Calculations on Ti2WCo (P4/mmm) with r2SCAN yield a D(E_F) of 0.67 per eV per atom.
With r2SCAN, we obtain for ZrFe5B2 (Immm) a D(E_F) of 0.31 per eV per atom.
With r2SCAN, we obtain for Sr2Cu5Al5 (Amm2) a D(E_F) of 0.33 per eV per atom.
With r²SCAN+rVV10, we obtain for K2TlCeSe4 (P2/m) a D(E_F) of 0.77 per eV per atom.
Calculations on Sr2MnCu3As4 (P-4m2) with r2SCAN yield a D(E_F) of 0.14 per eV per atom.
With r2SCAN, we obtain for CrRh4 (I4/m) a D(E_F) of 0.90 per eV per atom.
Calculations on Ta2Pt3Zn (P4/mmm) with r2SCAN yield a D(E_F) of 0.41 per eV per atom.
Calculations on Ca2InGa2 (C2/m) with r2SCAN yield a D(E_F) of 0.36 per eV per atom.
Calculations on Sn3Sb2Se (P21/c) with r²SCAN+rVV10 yield a D(E_F) of 0.44 per eV per atom.
Calculations on LaScTiIr2 (I-4m2) with r2SCAN yield a D(E_F) of 0.78 per eV per atom.
With r2SCAN, we obtain for Ca2Au4AlSi3 (P-4m2) a D(E_F) of 0.34 per eV per atom.
With r2SCAN, we obtain for YCoAl2 (Cmmm) a D(E_F) of 0.39 per eV per atom.
Calculations on Cu6ZnGa2 (C2/m) with r2SCAN yield a D(E_F) of 0.25 per eV per atom.
Calculations on Mg2Co12As7 (P-6) with r2SCAN yield a D(E_F) of 0.24 per eV per atom.
Calculations on LaPt5Sb (R-3) with r2SCAN yield a D(E_F) of 0.41 per eV per atom.
Calculations on Ca5GaGe2 (I4/mcm) with r2SCAN yield a D(E_F) of 0.41 per eV per atom.